With r²SCAN, we obtain for IrSb (space group P63/mmc) a total magnetic moment of 0.00 μB per formula unit.

With r²SCAN, we obtain for Y₅Si₆ (space group #65) a total spin moment of 0.00 μB/formula unit.

With r²SCAN, we obtain for Li₃PdH₄ (space group #221) a magnetic moment of 0.00 μB/formula unit.

With r²SCAN+rVV10, we obtain for Bi₂Mg₃O₆(OH)₄ (space group #8) a total magnetic moment of 0.00 μB/formula unit.

Calculations on MnCd (space group #221) with LDA (remark: not the ground state) yield a magnetic moment of 3.67 μB/formula unit.

With HSE06, we obtain for Cs2NiBr5 (space group I4mm) a magnetic moment of 1.00 μB per formula unit.

Calculations on VSn₂NbS₈ (space group #10) with PBE+D3(BJ) (remark: another spin order may be lower) yield a magnetic moment of 1.76 μB per formula unit.

With r²SCAN, we obtain for Fe5Zn4 (space group I4/mmm) a magnetic moment of 13.01 μB per formula unit.